DFT results

* rhombohedral ordered BaPd3Sb0.5As0.5 (R-3m, rhombohedral): DFT-r2SCAN interband imaginary permittivity ε″ at 3 eV 8.6, interband imaginary permittivity ε″ at 5 eV 4.9
* orthorhombic LaRhPt4 (Cmmm, orthorhombic): DFT-r2SCAN interband imaginary permittivity ε″ at 0.5 eV 95, interband imaginary permittivity ε″ at 0.75 eV 56, interband imaginary permittivity ε″ at 1 eV 55, interband imaginary permittivity ε″ at 1.25 eV 41, interband imaginary permittivity ε″ at 1.5 eV 32, interband imaginary permittivity ε″ at 2 eV 23
* tetragonal MoNi9Ge2 (P4/mmm, tetragonal): DFT-r2SCAN interband imaginary permittivity ε″ at 3 eV 15, interband imaginary permittivity ε″ at 5 eV 8.0
* tetragonal MgPdPt4As (P4/mmm, tetragonal): DFT-r2SCAN interband imaginary permittivity ε″ at 3 eV 14, interband imaginary permittivity ε″ at 5 eV 6.2
* rhombohedral MgAgBi (R3m, rhombohedral): r2SCAN+rVV10 interband imaginary permittivity ε″ at 3 eV 18, interband imaginary permittivity ε″ at 5 eV 5.1
* orthorhombic La2ZnGe3 (Fmmm, orthorhombic): DFT-r2SCAN interband imaginary permittivity ε″ at 0.5 eV 81, interband imaginary permittivity ε″ at 0.75 eV 56, interband imaginary permittivity ε″ at 1 eV 36, interband imaginary permittivity ε″ at 1.25 eV 29, interband imaginary permittivity ε″ at 1.5 eV 23, interband imaginary permittivity ε″ at 2 eV 14
* MgNiPdIn (F-43m): DFT-r2SCAN interband imaginary permittivity ε″ at 3 eV 8.9, interband imaginary permittivity ε″ at 5 eV 6.8
* Sr6Ag5 (Immm): DFT-r2SCAN interband imaginary permittivity ε″ at 0.5 eV 69, interband imaginary permittivity ε″ at 0.75 eV 30, interband imaginary permittivity ε″ at 1 eV 16, interband imaginary permittivity ε″ at 1.25 eV 11, interband imaginary permittivity ε″ at 1.5 eV 7.4, interband imaginary permittivity ε″ at 2 eV 6.0
* cubic LaScGaAl (F-43m, cubic): DFT-r2SCAN interband imaginary permittivity ε″ at 0.5 eV 7.1, interband imaginary permittivity ε″ at 0.75 eV 24, interband imaginary permittivity ε″ at 1 eV 34, interband imaginary permittivity ε″ at 1.25 eV 40, interband imaginary permittivity ε″ at 1.5 eV 41, interband imaginary permittivity ε″ at 2 eV 28
* Y4Ru3Pd (P4/mmm): DFT-r2SCAN interband imaginary permittivity ε″ at 3 eV 11, interband imaginary permittivity ε″ at 5 eV 9.1
* cubic Laves phase NpRu2: DFT-r2SCAN interband imaginary permittivity ε″ at 0.5 eV 100, interband imaginary permittivity ε″ at 0.75 eV 72, interband imaginary permittivity ε″ at 1 eV 62, interband imaginary permittivity ε″ at 1.25 eV 68, interband imaginary permittivity ε″ at 1.5 eV 47, interband imaginary permittivity ε″ at 2 eV 36
* rhombohedral CaLa4Mg2 (R-3m, rhombohedral): DFT-r2SCAN interband imaginary permittivity ε″ at 3 eV 7.4, interband imaginary permittivity ε″ at 5 eV 3.3
* monoclinic TaV2N (C2/m, monoclinic): DFT-r2SCAN interband imaginary permittivity ε″ at 3 eV 19, interband imaginary permittivity ε″ at 5 eV 13
* rhombohedral Sc3Ni4 (R-3, rhombohedral): DFT-r2SCAN interband imaginary permittivity ε″ at 0.5 eV 102, interband imaginary permittivity ε″ at 0.75 eV 67, interband imaginary permittivity ε″ at 1 eV 35, interband imaginary permittivity ε″ at 1.25 eV 28, interband imaginary permittivity ε″ at 1.5 eV 24, interband imaginary permittivity ε″ at 2 eV 18
* CsK2Ag2Cl7 (I4/mmm): r2SCAN+rVV10 interband imaginary permittivity ε″ at 0.5 eV 7.7, interband imaginary permittivity ε″ at 0.75 eV 14, interband imaginary permittivity ε″ at 1 eV 7.1, interband imaginary permittivity ε″ at 1.25 eV 3.0, interband imaginary permittivity ε″ at 1.5 eV 1.2, interband imaginary permittivity ε″ at 2 eV 0.63
* tetragonal ordered LaIn0.2Ga0.8 (P4/mmm, tetragonal): DFT-r2SCAN interband imaginary permittivity ε″ at 0.5 eV 20, interband imaginary permittivity ε″ at 0.75 eV 36, interband imaginary permittivity ε″ at 1 eV 47, interband imaginary permittivity ε″ at 1.25 eV 50, interband imaginary permittivity ε″ at 1.5 eV 38, interband imaginary permittivity ε″ at 2 eV 24
* ErNiAl2 (Cmcm): DFT-r2SCAN interband imaginary permittivity ε″ at 3 eV 11, interband imaginary permittivity ε″ at 5 eV 9.2
* Zr4AlSnC2 (P-6m2): DFT-r2SCAN interband imaginary permittivity ε″ at 0.5 eV 32, interband imaginary permittivity ε″ at 0.75 eV 26, interband imaginary permittivity ε″ at 1 eV 31, interband imaginary permittivity ε″ at 1.25 eV 24, interband imaginary permittivity ε″ at 1.5 eV 21, interband imaginary permittivity ε″ at 2 eV 15
* W3Ni2N (P4132): DFT-r2SCAN interband imaginary permittivity ε″ at 0.5 eV 92, interband imaginary permittivity ε″ at 0.75 eV 54, interband imaginary permittivity ε″ at 1 eV 50, interband imaginary permittivity ε″ at 1.25 eV 42, interband imaginary permittivity ε″ at 1.5 eV 39, interband imaginary permittivity ε″ at 2 eV 34
* monoclinic Ca3Rh2H (C2/c, monoclinic): DFT-r2SCAN interband imaginary permittivity ε″ at 0.5 eV 19, interband imaginary permittivity ε″ at 0.75 eV 17, interband imaginary permittivity ε″ at 1 eV 17, interband imaginary permittivity ε″ at 1.25 eV 14, interband imaginary permittivity ε″ at 1.5 eV 17, interband imaginary permittivity ε″ at 2 eV 16
* tetragonal Mg6PdCu (I4/mmm, tetragonal): DFT-r2SCAN interband imaginary permittivity ε″ at 3 eV 4.9, interband imaginary permittivity ε″ at 5 eV 2.1
* monoclinic Ca3RhIn2 (C2/c, monoclinic): DFT-r2SCAN interband imaginary permittivity ε″ at 3 eV 8.5, interband imaginary permittivity ε″ at 5 eV 4.8
* ScRhPdAl (F-43m): DFT-r2SCAN interband imaginary permittivity ε″ at 0.5 eV 55, interband imaginary permittivity ε″ at 0.75 eV 13, interband imaginary permittivity ε″ at 1 eV 13, interband imaginary permittivity ε″ at 1.25 eV 18, interband imaginary permittivity ε″ at 1.5 eV 16, interband imaginary permittivity ε″ at 2 eV 8.2
* orthorhombic Mo2CoB2 (Immm, orthorhombic): DFT-r2SCAN interband imaginary permittivity ε″ at 0.5 eV 59, interband imaginary permittivity ε″ at 0.75 eV 51, interband imaginary permittivity ε″ at 1 eV 42, interband imaginary permittivity ε″ at 1.25 eV 33, interband imaginary permittivity ε″ at 1.5 eV 34, interband imaginary permittivity ε″ at 2 eV 26
* NiPdCu2 (P4/mmm): DFT-r2SCAN interband imaginary permittivity ε″ at 3 eV 10, interband imaginary permittivity ε″ at 5 eV 5.0
* FePt5Ag2 (I4/mmm): DFT-r2SCAN interband imaginary permittivity ε″ at 3 eV 13, interband imaginary permittivity ε″ at 5 eV 5.0
* Lu7Ni2Te2 (Imm2): DFT-r2SCAN interband imaginary permittivity ε″ at 0.5 eV 44, interband imaginary permittivity ε″ at 0.75 eV 29, interband imaginary permittivity ε″ at 1 eV 23, interband imaginary permittivity ε″ at 1.25 eV 20, interband imaginary permittivity ε″ at 1.5 eV 20, interband imaginary permittivity ε″ at 2 eV 13
* tetragonal Pd8Zn2P (P4/mmm, tetragonal): DFT-r2SCAN interband imaginary permittivity ε″ at 0.5 eV 79, interband imaginary permittivity ε″ at 0.75 eV 38, interband imaginary permittivity ε″ at 1 eV 31, interband imaginary permittivity ε″ at 1.25 eV 31, interband imaginary permittivity ε″ at 1.5 eV 30, interband imaginary permittivity ε″ at 2 eV 22
* Au5Ge2Sb2 (C2/m): DFT-r2SCAN interband imaginary permittivity ε″ at 3 eV 12, interband imaginary permittivity ε″ at 5 eV 6.7
* Y4ZrP5 (I4/mmm): DFT-r2SCAN interband imaginary permittivity ε″ at 3 eV 9.7, interband imaginary permittivity ε″ at 5 eV 8.2
* tetragonal Sc2HfCo3 (P4/mmm, tetragonal): DFT-r2SCAN interband imaginary permittivity ε″ at 3 eV 18, interband imaginary permittivity ε″ at 5 eV 12
* Y4AgGa3 (P4/mmm): DFT-r2SCAN interband imaginary permittivity ε″ at 3 eV 14, interband imaginary permittivity ε″ at 5 eV 5.6